Simulation summary

Ta₄W₂Ru₃ (space group P-3m1); DFT-PBEsol; cell volume V: 141.8 Å³; number of atoms in the cell: 9; volume per atom: 15.76 Å³
In6Ga2Se5S3 (space group Pm); DFT (LDA); cell volume V: 422.0 Å³; number of atoms in the cell: 16
Al2AsSb (space group R-3m); PET-OMAD-S (machine-learned potential); cell volume V (hexagonal axes): 244.8 Å³; number of formula units Z: 3
BaN₂ (space group C2/c); r2SCAN+SOC; cell volume V: 221.5 Å³; number of atoms in the cell: 12
ScGaAl2N4 (space group Cm); DFT-r2SCAN; cell volume V (32 atoms): 370.7 Å³; volume per atom: 11.58 Å³
La₃Pb₂Ga (space group P-3m1); DFT-HSE06; cell volume V (Z = 1): 185.1 Å³
Ti₄CoAu₃ (space group P4/mmm); MACE-MPA-0 (machine-learned potential); cell volume V (Z = 1): 128.9 Å³
SrRh₂P₂ (space group P3₂21); DFT-PBEsol; cell volume V (Z = 3): 270.6 Å³
LiCu₃TiS₄ (space group P-43m); DFT-r2SCAN; cell volume V: 164.1 Å³; number of formula units Z: 1
BaPt₃Ge₂ (space group P6/mmm); OFR2; cell volume V (6 atoms): 116.3 Å³
MgHg2ZnTe4 (space group Pmm2); DFT-HSE06; cell volume V: 266.1 Å³; number of formula units Z: 1; volume per atom: 33.26 Å³
La₂Pt₄InCd₃ (space group P-4m2); DFT-PBEsol; cell volume V (Z = 1): 216.1 Å³; volume per atom: 21.61 Å³
TaNbRu₆ (space group P4/mmm); PET-MAD-S 1.6 (machine-learned potential); cell volume V: 116.4 Å³; number of formula units Z: 1; volume per atom: 14.56 Å³
LiI₃ (space group R32); r2SCAN+D4; cell volume V (hexagonal axes, Z = 9): 2047 Å³
tetragonal CsAuCl3 perovskite (space group I4/mmm); DFT-r2SCAN; cell volume V (20 atoms): 611.4 Å³
Ti3PtSi4 (space group Pm); PET-OMAD-S (machine-learned potential); cell volume V (8 atoms): 115.4 Å³
Al₄P₂AsSb (space group Pmm2); GFN1-xTB (tight binding); cell volume V: 177.6 Å³; number of formula units Z: 1
WMo₄S₁₀ (space group Cm); GFN1-xTB (tight binding); cell volume V (30 atoms): 524.8 Å³; volume per atom: 17.49 Å³
Ba₂Au₂Ag₂Sn₃Ge (space group C2); HISS+SOC; cell volume V (20 atoms): 509.9 Å³
HfInSe₂ (space group R-3m); DFT-r2SCAN; cell volume V (hexagonal axes, Z = 3): 332.3 Å³
rock salt AgCl; revPBE+D3(BJ); cell volume V: 164.4 Å³; number of atoms in the cell: 8; volume per atom: 20.55 Å³
Pd2PtNi5 (space group Cmmm); EAM (force field); cell volume V (Z = 2): 197.6 Å³
WTiN (space group Pmn2₁); PET-OMat-S (machine-learned potential); cell volume V (6 atoms): 73.10 Å³
BSe (space group R-3m); PBEsol+D3(BJ); cell volume V (hexagonal axes, Z = 6): 185.7 Å³